According to r²SCAN+D3(BJ), Cl6 N1 O2 P1 (space group C2/m) has a heat of formation of -0.46 eV per atom.
According to r2SCAN meta-GGA, C2 K1 Sb1 (space group Immm) has a heat of formation of -0.25 eV per atom.
According to HSE06 hybrid DFT, Ba2 F11 Ti2 (space group P3_221) has a largest magnitude of the magnetisation integrated over one Ti-centred atomic sphere of 0.36 Bohr magnetons.
According to r²SCAN+rVV10, Ag2 Br5 La1 (space group C2/c) has a number of electrons in occupied 4d states per Ag atom of 9.9, an Ag 4d-band center vs. VBM (occupied states) of -2.24 eV, a number of electrons in occupied 5d states per La atom of 1.6, a number of electrons in occupied 4f states per La atom of 0.2, a La 4f-band center vs. VBM (occupied states) of -1.69 eV and a number of electrons in occupied 4p states per Br atom of 5.4.
At the r2SCAN meta-GGA level, Er1 Rh1 Sn1 (space group P-62m) shows an absorptive part of the interband relative permittivity at 0.5 eV of 41, an absorptive part of the interband relative permittivity at 0.75 eV of 26, an absorptive part of the interband relative permittivity at 1 eV of 16, an absorptive part of the interband relative permittivity at 1.25 eV of 16, an absorptive part of the interband relative permittivity at 1.5 eV of 18 and an absorptive part of the interband relative permittivity at 2 eV of 14.
According to HSEsol, As3 B2 In2 N1 (space group Amm2) (under 9 GPa pressure) has a V/N of 15.5 Å3/atom.
According to r²SCAN+rVV10, Cs4PbU3S12 (space group Im-3m) has a Pugh's ductility index (B/G) of 1.82, a longitudinal speed of sound of 4.15 km s⁻¹, a shear-wave speed cs of 2.34 km s⁻¹, a Debye velocity of 2.60 km s⁻¹, a θ_Debye of 252 K and a minimum lattice contribution to the thermal conductivity of 0.52 W/(m·K).
According to r2SCAN meta-GGA, Nb4 Rh1 W1 (space group P2/m) (remark: metallic, and in good metals electrons carry most of the heat) has a Pugh's ductility index (B/G) of 3.47, a longitudinal speed of sound of 5.26 km s⁻¹, a shear-wave speed cs of 2.40 km s⁻¹, a Debye velocity of 2.70 km s⁻¹, a θ_Debye of 314 K and a minimum lattice contribution to the thermal conductivity of 0.85 W/(m·K).
According to r2SCAN meta-GGA, pseudo-hollandite RbCr5Se8 has a Vzz at the Rb nucleus of 4.73 ×10²¹ V/m², a rubidium electric field gradient (EFG) asymmetry parameter of 0.68, a magnitude of CQ(Rb) of 15.3 MHz and a highest Rb NQR frequency of 8.20 MHz.
At the r2SCAN meta-GGA level, TiIr (space group Cmcm) shows a number of electrons in occupied 3d states per Ti atom of 2.8, a centroid of the occupied Ti 3d PDOS (EF = 0) of -3.00 eV, a number of electrons in occupied 5d states per Ir atom of 8.0 and a centroid of the occupied Ir 5d PDOS (EF = 0) of -3.74 eV.
At the r²SCAN+SOC level, O6 Pd1 Sr2 Ti1 (space group I4/m) (remark: The undoped crystal's own electrons and holes change the coefficient by 10 μV/K or more up to 10¹⁸ per cm³ at 600 K and up to 10¹⁹ at 900 K, and the second set's often at heavier doping and lower temperature too. Those values, of which some even have their sign reversed, hang on the gap, and on giving electrons and holes the same relaxation time. r2SCAN usually makes a gap too narrow. HSE06 gives these bands a gap of 2.27 eV) shows a relaxation-time-normalized electrical conductivity of the undoped crystal parallel to the a axis at 600 K of 0.0024 ×10¹⁸ per Ω m s, a relaxation-time-normalized electrical conductivity of the undoped crystal parallel to the a axis at 900 K of 0.10 ×10¹⁸ per Ω m s, an undoped conductivity σ along lattice vector c divided by scattering time τ at 600 K of 0.00097 ×10¹⁸ per Ω m s and an undoped conductivity σ along lattice vector c divided by scattering time τ at 900 K of 0.060 ×10¹⁸ per Ω m s.
According to G0W0+BSE, Al1 Ga1 Mg1 S1 Se1 Te2 (space group P1) has a n at 589 nm including e–h interaction of 2.708.
At the r²SCAN+U level, Mn7SiO16 (space group Cmmm) shows a V/N of 9.1 Å3/atom.
At the r2SCAN meta-GGA level, Ca1 Gd2 O4 (space group Pnma) shows a Pugh's ductility index (B/G) of 1.74, a longitudinal speed of sound of 4.95 km s⁻¹, a shear-wave speed cs of 2.82 km s⁻¹, a Debye velocity of 3.14 km s⁻¹, a θ_Debye of 386 K and a minimum lattice contribution to the thermal conductivity of 1.0 W/(m·K).
At the r2SCAN meta-GGA level, Ca3Rh2As4 (space group C2/m) shows a compression modulus of 63 GPa.
At the HSE06 hybrid DFT level, As2 Hg4 Sr1 (space group R-3m) (-2.4% axial strain in the [11-20] direction) shows a density of electronic states g(E) within roughly 0.2 eV on either side of the Fermi level of 0.258 states/eV per atom.